amorphous Ti0.6Be0.4O1.6 on GaN; dielectric-dependent PBE0 (remark: a learned potential made the glass); calculated insulator gap: 5.052 eV